Simulation summary

derived from the RPA on the spins' coupling (on r2SCAN+U's orbitals) run on GaMoO3 (space group #148) finished: lead of the best antiparallel order over parallel spins by the RPA = 503 meV per magnetic atom